Calculated properties

Calculations on Fe$_8$Zr$_3$Si [R3m, #160] with r2SCAN yield a net magnetization of 1.08 T and a P(E$_F$) of -12 %. With r2SCAN, we obtain for Ni$_3$FeMo$_2$ [P6$_3$/mmc, #194] a net magnetization of 0.91 T and a P(E$_F$) of 24 %.